First-principles data

Within r2SCAN + SOC, CB electrons in Zn$_{2}$GeTe$_{4}$ (I$\bar{4}$2m) (remark: The undoped crystal's own electrons and holes change the coefficient by 10 μV/K or more up to 10¹⁸ per cm³ at 600 K and up to 10¹⁹ at 900 K, and the second set's often at heavier doping and lower temperature too. Those values hang on the gap, and on giving electrons and holes the same relaxation time. r2SCAN usually makes a gap too narrow. HSE06 gives these bands a gap of 0.88 eV) is found to have a Seebeck coefficient at 900 K (doping 1e+18 per cm³) of -40 μV/K, a Seebeck coefficient at 900 K (doping 1e+19 per cm³) of -301 μV/K, a Seebeck coefficient at 900 K (doping 1e+20 per cm³) of -220 μV/K and a Seebeck coefficient at 900 K (doping 1e+21 per cm³) of -96 μV/K.

Holes in NaInCr2O8·2H2O (C2/m) was studied in r2SCAN + SOC, where its Seebeck coefficient at 900 K (doping 1e+18 per cm³) equals 843 μV/K, its Seebeck coefficient at 900 K (doping 1e+19 per cm³) equals 645 μV/K, its Seebeck coefficient at 900 K (doping 1e+20 per cm³) equals 447 μV/K and its Seebeck coefficient at 900 K (doping 1e+21 per cm³) equals 252 μV/K.

CB electrons in Ti$_{3}$GaC$_{2}$ MAX phase was studied in HSE06 + SOC, where its Seebeck coefficient at 900 K (doping 1e+18 per cm³) equals 19 μV/K, its Seebeck coefficient at 900 K (doping 1e+19 per cm³) equals 19 μV/K, its Seebeck coefficient at 900 K (doping 1e+20 per cm³) equals 19 μV/K and its Seebeck coefficient at 900 K (doping 1e+21 per cm³) equals 19 μV/K.

Within HSE06 + SOC, CB electrons in SrLaAuO$_{3}$ (Cmcm) is found to have a Seebeck coefficient at 900 K (doping 1e+18 per cm³) of -678 μV/K, a Seebeck coefficient at 900 K (doping 1e+19 per cm³) of -479 μV/K, a Seebeck coefficient at 900 K (doping 1e+20 per cm³) of -281 μV/K and a Seebeck coefficient at 900 K (doping 1e+21 per cm³) of -89 μV/K.

Within r2SCAN + SOC, p-type conduction in Li$_{2}$BaMg$_{2}$Ge$_{2}$ (R$\bar{3}$m) (remark: The undoped crystal's own electrons and holes change the coefficient by 10 μV/K or more up to 10²⁰ per cm³ at 300 K, up to 10²⁰ at 600 K and up to 10²⁰ at 900 K, and the second set's often at heavier doping and lower temperature too. Those values, of which some even have their sign reversed, hang on the overlap, and on giving electrons and holes the same relaxation time. r2SCAN can close a real gap. HSE06 gives these bands no gap) is found to have a Seebeck coefficient at 900 K (doping 1e+18 per cm³) of -37 μV/K, a Seebeck coefficient at 900 K (doping 1e+19 per cm³) of -34 μV/K and a Seebeck coefficient at 900 K (doping 1e+21 per cm³) of 76 μV/K.

Within r2SCAN + SOC, CB electrons in Zr$_{3}$Ni$_{2}$Pd$_{2}$Sb$_{4}$ (Pm) (remark: The undoped crystal's own electrons and holes change the coefficient by 10 μV/K or more up to 10²¹ per cm³ at 300 K, up to 10²¹ at 600 K and up to 10²¹ at 900 K, and the second set's often at heavier doping and lower temperature too. Those values hang on the overlap, and on giving electrons and holes the same relaxation time. HSE06 gives these bands no gap) is found to have a Seebeck coefficient at 900 K (doping 1e+18 per cm³) of -34 μV/K, a Seebeck coefficient at 900 K (doping 1e+19 per cm³) of -34 μV/K, a Seebeck coefficient at 900 K (doping 1e+20 per cm³) of -35 μV/K and a Seebeck coefficient at 900 K (doping 1e+21 per cm³) of -39 μV/K.

Within r2SCAN + SOC, holes in BaLaAgO3 (P21/m) is found to have a Seebeck coefficient at 900 K (doping 1e+18 per cm³) of 861 μV/K, a Seebeck coefficient at 900 K (doping 1e+19 per cm³) of 663 μV/K, a Seebeck coefficient at 900 K (doping 1e+20 per cm³) of 465 μV/K and a Seebeck coefficient at 900 K (doping 1e+21 per cm³) of 268 μV/K.

Within r2SCAN + SOC, p-type conduction in Pt$_{5}$PbSi (P4/mmm) (remark: The undoped crystal's own electrons and holes change the coefficient by 10 μV/K or more up to 10²¹ per cm³ at 300 K, up to 10²¹ at 600 K and up to 10²¹ at 900 K, and the second set's often at heavier doping and lower temperature too. Those values, of which some even have their sign reversed, hang on the overlap, and on giving electrons and holes the same relaxation time. HSE06 gives these bands no gap) is found to have a Seebeck coefficient at 900 K (doping 1e+18 per cm³) of -10 μV/K, a Seebeck coefficient at 900 K (doping 1e+19 per cm³) of -10 μV/K, a Seebeck coefficient at 900 K (doping 1e+20 per cm³) of -9 μV/K and a Seebeck coefficient at 900 K (doping 1e+21 per cm³) of 1 μV/K.

Within HSE06 + SOC, holes in KSeO2F (P21/m) is found to have a Seebeck coefficient at 900 K (doping 1e+18 per cm³) of 810 μV/K, a Seebeck coefficient at 900 K (doping 1e+19 per cm³) of 612 μV/K, a Seebeck coefficient at 900 K (doping 1e+20 per cm³) of 414 μV/K and a Seebeck coefficient at 900 K (doping 1e+21 per cm³) of 217 μV/K.

Within r2SCAN + SOC, p-type conduction in celestine (strontium sulfate) (Pnma) is found to have a Seebeck coefficient at 900 K (doping 1e+18 per cm³) of 859 μV/K, a Seebeck coefficient at 900 K (doping 1e+19 per cm³) of 661 μV/K, a Seebeck coefficient at 900 K (doping 1e+20 per cm³) of 463 μV/K and a Seebeck coefficient at 900 K (doping 1e+21 per cm³) of 267 μV/K.

Within HSE06 + SOC, holes in ZnSc2O4 (Fd-3m) is found to have a Seebeck coefficient at 900 K (doping 1e+18 per cm³) of 823 μV/K, a Seebeck coefficient at 900 K (doping 1e+19 per cm³) of 625 μV/K, a Seebeck coefficient at 900 K (doping 1e+20 per cm³) of 426 μV/K and a Seebeck coefficient at 900 K (doping 1e+21 per cm³) of 230 μV/K.

Electrons in Rb2SrCr2O8 (R-3m) was studied in r2SCAN + SOC, where its Seebeck coefficient at 900 K (doping 1e+18 per cm³) equals -831 μV/K, its Seebeck coefficient at 900 K (doping 1e+19 per cm³) equals -633 μV/K, its Seebeck coefficient at 900 K (doping 1e+20 per cm³) equals -434 μV/K and its Seebeck coefficient at 900 K (doping 1e+21 per cm³) equals -236 μV/K.

P-type conduction in beta-molybdenum digermanide was studied in HSE06 + SOC, where its Seebeck coefficient at 900 K (doping 1e+18 per cm³) equals -15 μV/K, its Seebeck coefficient at 900 K (doping 1e+19 per cm³) equals -15 μV/K, its Seebeck coefficient at 900 K (doping 1e+20 per cm³) equals -10 μV/K and its Seebeck coefficient at 900 K (doping 1e+21 per cm³) equals 28 μV/K.

Within r2SCAN + SOC, holes in WMoS4 (Cmm2) (remark: The undoped crystal's own electrons and holes change the coefficient by 10 μV/K or more up to 10¹⁸ per cm³ at 900 K, and the second set's often at heavier doping and lower temperature too. Those values hang on the gap, and on giving electrons and holes the same relaxation time. r2SCAN usually makes a gap too narrow. HSE06 gives these bands a gap of 1.49 eV) is found to have a Seebeck coefficient at 900 K (doping 1e+18 per cm³) of 549 μV/K, a Seebeck coefficient at 900 K (doping 1e+19 per cm³) of 406 μV/K, a Seebeck coefficient at 900 K (doping 1e+20 per cm³) of 217 μV/K and a Seebeck coefficient at 900 K (doping 1e+21 per cm³) of 85 μV/K.

Within r2SCAN + SOC, CB electrons in ammoniated mercury (Pmma) is found to have a Seebeck coefficient at 900 K (doping 1e+18 per cm³) of -569 μV/K, a Seebeck coefficient at 900 K (doping 1e+19 per cm³) of -371 μV/K and a Seebeck coefficient at 900 K (doping 1e+20 per cm³) of -184 μV/K.

P-type conduction in tetragonal calcium titanate perovskite was studied in r2SCAN + SOC, where its Seebeck coefficient at 900 K (doping 1e+18 per cm³) equals 862 μV/K, its Seebeck coefficient at 900 K (doping 1e+19 per cm³) equals 664 μV/K, its Seebeck coefficient at 900 K (doping 1e+20 per cm³) equals 466 μV/K and its Seebeck coefficient at 900 K (doping 1e+21 per cm³) equals 270 μV/K.

Within r2SCAN + SOC, CB electrons in BaAgBiSe$_{3}$ (P2$_{1}$/m) (remark: The undoped crystal's own electrons and holes change the coefficient by 10 μV/K or more up to 10¹⁸ per cm³ at 600 K and up to 10¹⁹ at 900 K, and the second set's often at heavier doping and lower temperature too. Those values hang on the gap, and on giving electrons and holes the same relaxation time. r2SCAN usually makes a gap too narrow. HSE06 gives these bands a gap of 1.00 eV) is found to have a Seebeck coefficient at 900 K (doping 1e+18 per cm³) of -276 μV/K, a Seebeck coefficient at 900 K (doping 1e+19 per cm³) of -334 μV/K, a Seebeck coefficient at 900 K (doping 1e+20 per cm³) of -174 μV/K and a Seebeck coefficient at 900 K (doping 1e+21 per cm³) of -33 μV/K.

CB electrons in barium tetrafluoroborate (C2/m) was studied in r2SCAN + SOC, where its Seebeck coefficient at 900 K (doping 1e+18 per cm³) equals -666 μV/K, its Seebeck coefficient at 900 K (doping 1e+19 per cm³) equals -469 μV/K, its Seebeck coefficient at 900 K (doping 1e+20 per cm³) equals -277 μV/K and its Seebeck coefficient at 900 K (doping 1e+21 per cm³) equals -120 μV/K.

Within r2SCAN + SOC, CB electrons in TeSe$_{2}$ (P$\bar{3}$m1) (remark: The undoped crystal's own electrons and holes change the coefficient by 10 μV/K or more up to 10¹⁸ per cm³ at 300 K, up to 10¹⁹ at 600 K and up to 10²⁰ at 900 K, and the second set's often at heavier doping and lower temperature too. Those values, of which some even have their sign reversed, hang on the gap, and on giving electrons and holes the same relaxation time. r2SCAN usually makes a gap too narrow. HSE06 gives these bands a gap of 0.15 eV) is found to have a Seebeck coefficient at 900 K (doping 1e+18 per cm³) of 19 μV/K, a Seebeck coefficient at 900 K (doping 1e+19 per cm³) of -18 μV/K and a Seebeck coefficient at 900 K (doping 1e+20 per cm³) of -136 μV/K.

Within r2SCAN + SOC, p-type conduction in Sb$_{2}$OTe$_{2}$ (C2/m) (remark: The undoped crystal's own electrons and holes change the coefficient by 10 μV/K or more up to 10¹⁹ per cm³ at 300 K, up to 10²⁰ at 600 K and up to 10²⁰ at 900 K, and the second set's often at heavier doping and lower temperature too. Those values, of which some even have their sign reversed, hang on the gap, and on giving electrons and holes the same relaxation time. r2SCAN usually makes a gap too narrow. HSE06 gives these bands a gap of 0.35 eV) is found to have a Seebeck coefficient at 900 K (doping 1e+18 per cm³) of -90 μV/K, a Seebeck coefficient at 900 K (doping 1e+19 per cm³) of -81 μV/K, a Seebeck coefficient at 900 K (doping 1e+20 per cm³) of 26 μV/K and a Seebeck coefficient at 900 K (doping 1e+21 per cm³) of 104 μV/K.

Electrons in La3Ga5SiO14 (P3) was studied in r2SCAN + SOC, where its Seebeck coefficient at 900 K (doping 1e+18 per cm³) equals -532 μV/K, its Seebeck coefficient at 900 K (doping 1e+19 per cm³) equals -335 μV/K and its Seebeck coefficient at 900 K (doping 1e+20 per cm³) equals -154 μV/K.

CB electrons in c-boron arsenide was studied in HSE06 + SOC, where its Seebeck coefficient at 900 K (doping 1e+18 per cm³) equals -660 μV/K, its Seebeck coefficient at 900 K (doping 1e+19 per cm³) equals -462 μV/K, its Seebeck coefficient at 900 K (doping 1e+20 per cm³) equals -269 μV/K and its Seebeck coefficient at 900 K (doping 1e+21 per cm³) equals -112 μV/K.

Within r2SCAN + SOC, p-type conduction in laurionite-type barium hydroxide iodide is found to have a Seebeck coefficient at 900 K (doping 1e+18 per cm³) of 761 μV/K, a Seebeck coefficient at 900 K (doping 1e+19 per cm³) of 563 μV/K, a Seebeck coefficient at 900 K (doping 1e+20 per cm³) of 368 μV/K and a Seebeck coefficient at 900 K (doping 1e+21 per cm³) of 186 μV/K.

Within HSE06 + SOC, p-type conduction in cesium beryllium phosphate (Pnma) is found to have a Seebeck coefficient at 900 K (doping 1e+18 per cm³) of 752 μV/K, a Seebeck coefficient at 900 K (doping 1e+19 per cm³) of 554 μV/K, a Seebeck coefficient at 900 K (doping 1e+20 per cm³) of 356 μV/K and a Seebeck coefficient at 900 K (doping 1e+21 per cm³) of 162 μV/K.

Within HSE06 + SOC, p-type conduction in Cd$_{3}$BeO$_{4}$ (Pmn2$_{1}$) is found to have a Seebeck coefficient at 900 K (doping 1e+18 per cm³) of 806 μV/K, a Seebeck coefficient at 900 K (doping 1e+19 per cm³) of 608 μV/K, a Seebeck coefficient at 900 K (doping 1e+20 per cm³) of 411 μV/K and a Seebeck coefficient at 900 K (doping 1e+21 per cm³) of 227 μV/K.

Holes in Ag2VO2(PO4) (C2/m) was studied in r2SCAN + SOC (remark: The holes are so heavy that they may hop rather than move in bands, which the calculation assumes), where its Seebeck coefficient at 900 K (doping 1e+18 per cm³) equals 821 μV/K, its Seebeck coefficient at 900 K (doping 1e+19 per cm³) equals 623 μV/K, its Seebeck coefficient at 900 K (doping 1e+20 per cm³) equals 425 μV/K and its Seebeck coefficient at 900 K (doping 1e+21 per cm³) equals 227 μV/K.

Within r2SCAN + SOC, p-type conduction in cubic perovskite lanthanum aluminate is found to have a Seebeck coefficient at 900 K (doping 1e+18 per cm³) of 881 μV/K, a Seebeck coefficient at 900 K (doping 1e+19 per cm³) of 683 μV/K, a Seebeck coefficient at 900 K (doping 1e+20 per cm³) of 485 μV/K and a Seebeck coefficient at 900 K (doping 1e+21 per cm³) of 290 μV/K.

P-type conduction in BiGa$_{2}$O$_{2}$(AsO$_{4}$) (C2/c) was studied in r2SCAN + SOC, where its Seebeck coefficient at 900 K (doping 1e+18 per cm³) equals 808 μV/K, its Seebeck coefficient at 900 K (doping 1e+19 per cm³) equals 609 μV/K, its Seebeck coefficient at 900 K (doping 1e+20 per cm³) equals 411 μV/K and its Seebeck coefficient at 900 K (doping 1e+21 per cm³) equals 213 μV/K.

CB electrons in Cu$_{2}$InAlSe$_{3}$S (P1) was studied in HSE06 + SOC, where its Seebeck coefficient at 900 K (doping 1e+18 per cm³) equals -407 μV/K, its Seebeck coefficient at 900 K (doping 1e+19 per cm³) equals -218 μV/K and its Seebeck coefficient at 900 K (doping 1e+20 per cm³) equals -81 μV/K.

Within r2SCAN + SOC, p-type conduction in copper diphosphide (P2$_{1}$/c) (remark: The undoped crystal's own electrons and holes change the coefficient by 10 μV/K or more up to 10¹⁸ per cm³ at 900 K, and the second set's often at heavier doping and lower temperature too. Those values hang on the gap, and on giving electrons and holes the same relaxation time. r2SCAN usually makes a gap too narrow. HSE06 gives these bands a gap of 1.52 eV) is found to have a Seebeck coefficient at 900 K (doping 1e+18 per cm³) of 504 μV/K, a Seebeck coefficient at 900 K (doping 1e+19 per cm³) of 534 μV/K, a Seebeck coefficient at 900 K (doping 1e+20 per cm³) of 341 μV/K and a Seebeck coefficient at 900 K (doping 1e+21 per cm³) of 151 μV/K.

Within HSE06 + SOC, p-type conduction in ordered Hf$_{0.5}$Zr$_{0.5}$O$_{2}$ (P2$_{1}$/c) is found to have a Seebeck coefficient at 900 K (doping 1e+18 per cm³) of 719 μV/K, a Seebeck coefficient at 900 K (doping 1e+19 per cm³) of 521 μV/K, a Seebeck coefficient at 900 K (doping 1e+20 per cm³) of 324 μV/K and a Seebeck coefficient at 900 K (doping 1e+21 per cm³) of 147 μV/K.

Within r2SCAN + SOC, holes in Sr3MgSb2O9 (P-3m1) is found to have a Seebeck coefficient at 900 K (doping 1e+18 per cm³) of 832 μV/K, a Seebeck coefficient at 900 K (doping 1e+19 per cm³) of 634 μV/K, a Seebeck coefficient at 900 K (doping 1e+20 per cm³) of 435 μV/K and a Seebeck coefficient at 900 K (doping 1e+21 per cm³) of 238 μV/K.